DFT results

Calculations on the Li_i defect in yttrium(III) fluoride (P63/m) with r2SCAN with HSE06 band edges (remark: further charges may be stable) yield a zero-phonon energy for hole capture at a centre of charge 0 of 8.78 eV, a lattice relaxation energy for hole capture by the 0 charge state of 1.68 eV, a mean energy of the phonons coupled to hole capture by a centre of charge 0 of 45 meV, a lower bound on the electron–phonon coupling strength (Huang–Rhys S) for hole capture at defect charge 0 of 37.2, a classical hole capture barrier from the configuration coordinate diagram (initial charge 0) of 7.50 eV and an emission maximum assuming radiative hole capture by a center of charge 0 of 7.10 eV.
With DFT-HSE06, we obtain for the S_Zn defect in ordered ZnSe0.25S0.75 (P-43m) a zero-phonon energy for hole capture at a centre of charge -1 of 1.87 eV, a lattice relaxation energy for hole capture by the -1 charge state of 1.46 eV, a mean energy of the phonons coupled to hole capture by a centre of charge -1 of 12 meV, a lower bound on the electron–phonon coupling strength (Huang–Rhys S) for hole capture at defect charge -1 of 123.5 and a classical hole capture barrier from the configuration coordinate diagram (initial charge -1) of 0.03 eV.
With r2SCAN with HSE06 band edges, we obtain for the Va_O defect in orthorhombic lanthanum rhodium oxide (8d site (0.2, 0.55, 0.7)) (remark: further charges may be stable) a zero-phonon energy for hole capture at a centre of charge -1 of 1.44 eV, a lattice relaxation energy for hole capture by the -1 charge state of 0.22 eV, a mean energy of the phonons coupled to hole capture by a centre of charge -1 of 35 meV, a lower bound on the electron–phonon coupling strength (Huang–Rhys S) for hole capture at defect charge -1 of 6.2, a classical hole capture barrier from the configuration coordinate diagram (initial charge -1) of 1.73 eV and an emission maximum assuming radiative hole capture by a center of charge -1 of 1.23 eV.
With r2SCAN with HSE06 band edges, we obtain for the Ta_In defect in Sr2InTaO6 (C2/m) a zero-phonon energy for hole capture at a centre of charge +1 of 4.88 eV, a lattice relaxation energy for hole capture by the +1 charge state of 0.88 eV, a mean energy of the phonons coupled to hole capture by a centre of charge +1 of 87 meV, a lower bound on the electron–phonon coupling strength (Huang–Rhys S) for hole capture at defect charge +1 of 10.1, a classical hole capture barrier from the configuration coordinate diagram (initial charge +1) of 4.59 eV and an emission maximum assuming radiative hole capture by a center of charge +1 of 4.01 eV.
Calculations on the Sn_Bi defect in BaBi2O6 (P-31m) with r2SCAN with HSE06 band edges yield a zero-phonon line for electron capture in charge state 0 of 1.34 eV, a reorganization energy for electron capture by the q = 0 defect of 1.25 eV, an average phonon energy ⟨ħω⟩ for electron trapping at a defect of charge 0 of 50 meV, a lower bound on the Huang–Rhys factor S for electron capture in charge state 0 of 25.0 and a configuration-coordinate crossing-point barrier for electron capture by the 0 charge state of 0.00 eV.
Calculations on Li on Cd's site in MgCdZn2Se4 (I-42m) with r2SCAN+rVV10 with HSE06 band edges (remark: further charges may be stable) yield a zero-phonon line for electron capture in charge state 0 of 2.00 eV, a reorganization energy for electron capture by the q = 0 defect of 0.46 eV, an average phonon energy ⟨ħω⟩ for electron trapping at a defect of charge 0 of 26 meV, a lower bound on the Huang–Rhys factor S for electron capture in charge state 0 of 17.6, a configuration-coordinate crossing-point barrier for electron capture by the 0 charge state of 1.28 eV and a photoluminescence peak energy for radiative recombination of a conduction-band electron with the defect in charge state 0 of 1.54 eV.
With r2SCAN with HSE06 band edges, we obtain for the O_i defect in spinel zinc rhodate (remark: further charges may be stable) a zero-phonon energy for hole capture at a centre of charge -2 of 2.18 eV, a lattice relaxation energy for hole capture by the -2 charge state of 0.23 eV, a mean energy of the phonons coupled to hole capture by a centre of charge -2 of 56 meV, a lower bound on the electron–phonon coupling strength (Huang–Rhys S) for hole capture at defect charge -2 of 4.2, a classical hole capture barrier from the configuration coordinate diagram (initial charge -2) of 4.09 eV and an emission maximum assuming radiative hole capture by a center of charge -2 of 1.95 eV.
With r2SCAN+rVV10 with HSE06 band edges, we obtain for the As_Ge defect in Ge3SeS2 (P21/m) (atomic position 2e: 0.34, 0.25, 0.83) (remark: further charges may be stable) a zero-phonon energy for hole capture at a centre of charge -1 of 0.59 eV, a lattice relaxation energy for hole capture by the -1 charge state of 0.30 eV, a mean energy of the phonons coupled to hole capture by a centre of charge -1 of 20 meV, a lower bound on the electron–phonon coupling strength (Huang–Rhys S) for hole capture at defect charge -1 of 15.1 and a classical hole capture barrier from the configuration coordinate diagram (initial charge -1) of 0.07 eV.